| Compound | Symmetry | System | Functional | Remark | Result |
|---|---|---|---|---|---|
| ordered Mg0.5Zn0.5Se | I-42d | hydrogen in an interstitial position, growth conditions most conducive to defect formation | r²SCAN+rVV10 with HSE06 band edges | - | formation energy at the VBM for charge state +1 0.45 eV; formation energy at the VBM for charge state -1 3.93 eV |
| HfOS | P213 | oxygen interstitial, growth conditions most conducive to defect formation | r²SCAN with HSE06 band edges | - | formation energy at the VBM for charge state +2 1.95 eV; formation energy at the VBM for charge state +1 2.41 eV; formation energy at the VBM for charge state 0 2.93 eV; formation energy at the VBM for charge state -1 6.20 eV; formation energy at the VBM for charge state -2 8.77 eV |
| Tb2Ti2O5S2 | I4/mmm | N on S's site, in the growth that favours it most | r²SCAN with HSE06 band edges | - | formation energy at the VBM for charge state -1 3.76 eV |
| wurtzite GaN | P63mc | interstitial F, in the growth that favours it most | r²SCAN with HSE06 band edges | - | formation energy at the VBM for charge state +1 4.48 eV; formation energy at the VBM for charge state -1 5.63 eV |
| HfO4Si | I41/amd | arsenic in an interstitial position, growth conditions most conducive to defect formation | r²SCAN with HSE06 band edges | further charges may be stable | formation energy at the VBM for charge state +4 -3.28 eV; formation energy at the VBM for charge state +2 1.66 eV; formation energy at the VBM for charge state +1 4.79 eV; formation energy at the VBM for charge state 0 8.88 eV |
| As2Mg2Sr | P-3m1 | dysprosium atom occupying a strontium lattice site, growth conditions most conducive to defect formation | r²SCAN+rVV10 with HSE06 band edges | further charges may be stable | formation energy at the VBM for charge state +1 -0.91 eV; formation energy at the VBM for charge state 0 0.91 eV |
| Ba4PtTi2O10 | Cmce | Ba vacancy, site 8f at 0 0.23 0.1, in the growth that favours it most | r²SCAN with HSE06 band edges | further charges may be stable | formation energy at the VBM for charge state -1 3.59 eV; formation energy at the VBM for charge state -2 4.50 eV |
| SiS2-type BeCl2 | - | vacant chlorine site, growth conditions most conducive to defect formation | r²SCAN+rVV10 with HSE06 band edges | - | formation energy at the VBM for charge state +1 -1.97 eV; formation energy at the VBM for charge state 0 2.09 eV; formation energy at the VBM for charge state -1 7.95 eV |
| B-Ta2O5 | C2/c | Sn on Ta's site, in the growth that favours it most | r²SCAN with HSE06 band edges | further charges may be stable | formation energy at the VBM for charge state 0 2.16 eV; formation energy at the VBM for charge state -1 3.09 eV |
| high-temperature clinoenstatite (MgO3Si) | C2/c | oxygen interstitial, growth conditions most conducive to defect formation | r²SCAN with HSE06 band edges | - | formation energy at the VBM for charge state +1 2.12 eV; formation energy at the VBM for charge state 0 3.27 eV; formation energy at the VBM for charge state -1 6.03 eV; formation energy at the VBM for charge state -2 9.14 eV |
| BaHfN2 | P4/nmm | Hf vacancy, in the growth that favours it most | r²SCAN with HSE06 band edges | - | formation energy at the VBM for charge state +4 4.61 eV; formation energy at the VBM for charge state +2 3.85 eV; formation energy at the VBM for charge state 0 5.43 eV; formation energy at the VBM for charge state -1 6.52 eV |
| HgNa4P2 | R-3m | vacant mercury site, growth conditions most conducive to defect formation | r²SCAN+rVV10 with HSE06 band edges | - | formation energy at the VBM for charge state +2 0.82 eV; formation energy at the VBM for charge state +1 0.76 eV; formation energy at the VBM for charge state 0 1.47 eV; formation energy at the VBM for charge state -1 2.81 eV; formation energy at the VBM for charge state -2 4.37 eV |
| Mg3ZnS4 | P-43m | S on Zn's site, in the growth that favours it most | r²SCAN with HSE06 band edges | - | formation energy at the VBM for charge state +3 1.07 eV; formation energy at the VBM for charge state +2 0.88 eV; formation energy at the VBM for charge state +1 1.24 eV; formation energy at the VBM for charge state 0 2.25 eV; formation energy at the VBM for charge state -1 4.60 eV; formation energy at the VBM for charge state -2 7.30 eV |
| monteponite (CdO) | - | oxygen interstitial, growth conditions most conducive to defect formation | r²SCAN with HSE06 band edges | further charges may be stable | formation energy at the VBM for charge state 0 2.77 eV |
| Bi2TeO6 | P21/c | C on O's site, site 4e at 0.31 0.15 0.01, in equilibrium with the phases into which the crystal would decompose | r²SCAN with HSE06 band edges | - | formation energy at the VBM for charge state +1 6.58 eV; formation energy at the VBM for charge state 0 10.44 eV; formation energy at the VBM for charge state -1 13.31 eV; formation energy at the VBM for charge state -2 15.83 eV |
| In3AsP2 | Cc | In vacancy, site 4a at 0.01 0.41 0.01, in the growth that favours it most | r²SCAN+rVV10 with HSE06 band edges | - | formation energy at the VBM for charge state +1 1.89 eV; formation energy at the VBM for charge state 0 2.86 eV; formation energy at the VBM for charge state -1 3.94 eV; formation energy at the VBM for charge state -2 4.60 eV; formation energy at the VBM for charge state -3 5.36 eV |
| B2InO6Sc | R-3 | silicon atom occupying a boron lattice site, growth conditions most conducive to defect formation | r²SCAN with HSE06 band edges | - | formation energy at the VBM for charge state +1 -1.21 eV; formation energy at the VBM for charge state -1 8.04 eV |
| ordered Hf0.5Ti0.5O2 | P2/c | vacant hafnium site, growth conditions most conducive to defect formation | r²SCAN with HSE06 band edges | - | formation energy at the VBM for charge state -3 11.71 eV; formation energy at the VBM for charge state -4 13.05 eV |
| rhombohedral FLaO | - | nitrogen atom occupying an oxygen lattice site, growth conditions most conducive to defect formation | r²SCAN with HSE06 band edges | - | formation energy at the VBM for charge state +3 -3.10 eV; formation energy at the VBM for charge state +2 -1.93 eV; formation energy at the VBM for charge state 0 1.85 eV; formation energy at the VBM for charge state -1 3.99 eV |
| B2O4Pd | I-42d | beryllium atom occupying a boron lattice site, position 8d, fractional coordinates 1.0, 0.25, 0.12, growth limit with the lowest E_form for this defect | r²SCAN with HSE06 band edges | further charges may be stable | formation energy at the VBM for charge state 0 1.58 eV; formation energy at the VBM for charge state -1 2.42 eV |
| orthorhombic LaInO3 | Pnma | interstitial La, in the growth that favours it most | r²SCAN with HSE06 band edges | further charges may be stable | formation energy at the VBM for charge state +2 1.28 eV; formation energy at the VBM for charge state +1 4.30 eV |
| Al2GeO6Sr | C2/c | lithium atom occupying a strontium lattice site, growth conditions most conducive to defect formation | r²SCAN with HSE06 band edges | further charges may be stable | formation energy at the VBM for charge state 0 2.69 eV; formation energy at the VBM for charge state -1 4.18 eV |
| Ca2Mg2GeSi | P4mm | Al on Mg's site, in the growth that favours it most | r²SCAN with HSE06 band edges | - | formation energy at the VBM for charge state +1 -0.11 eV; formation energy at the VBM for charge state 0 0.38 eV |
| Hg2S3Zn | Cmc21 | lithium atom occupying a zinc lattice site, growth conditions most conducive to defect formation | r²SCAN with HSE06 band edges | - | formation energy at the VBM for charge state +1 0.38 eV; formation energy at the VBM for charge state -1 1.01 eV |